Computed values

ScCsS₂ in R3m by hybrid DFT (HSE06) => calculated largest energy gap near the Fermi level 2.760 eV, calculated HOMO-LUMO gap 2.760 eV
Cd5ZnS5Se in Cm by N12 => calculated largest energy gap near the Fermi level 1.229 eV, calculated HOMO-LUMO gap 1.229 eV
Cu₂ScYO₄ in P3̄m1, substitutional Ag on the Cu site, 1/8 substitution by B1WC => calculated largest energy gap near the Fermi level 3.663 eV, calculated HOMO-LUMO gap 3.663 eV
GaCrF₄ in C2/c, substitutional Zn on the Ga site, 1/6 substitution by HISS => calculated largest energy gap near the Fermi level 1.980 eV, calculated HOMO-LUMO gap 0.586 eV, net spin magnetization integrated over the cell 19 Bohr magnetons, max. atomic spin moment ms 3.082 Bohr magnetons
dicadmium stannate (Cd₂SnO₄) in Pbam, substitutional H on the O site (4-fold site), 1/16 substitution by r2SCAN+rVV10 => calculated largest energy gap near the Fermi level 1.734 eV, calculated HOMO-LUMO gap 0.000 eV
Ba₃Na₃AsSb₂ in P6̄2m, neutral Sb vacancy, supercell of 27 atoms by hybrid DFT (HSE06) => calculated largest energy gap near the Fermi level 0.626 eV, calculated HOMO-LUMO gap 0.000 eV
MgLa2HfO6 in P21/c, S substituting for O (site 1 of 3), 1 in 24 by DD-r2SCANH => calculated largest energy gap near the Fermi level 6.326 eV, calculated HOMO-LUMO gap 6.326 eV
chalcopyrite AgInSe2 in I-42d, Si substituting for Ag, 1 in 10 by hybrid DFT (HSE06) (remark: doubtful: the k-mesh, or the interpolation on it, may be too coarse) => calculated largest energy gap near the Fermi level 0.821 eV; vs lab value: undoped AgInSe2 (chalcopyrite, I-42d): band gap = 1.2 eV (298 K)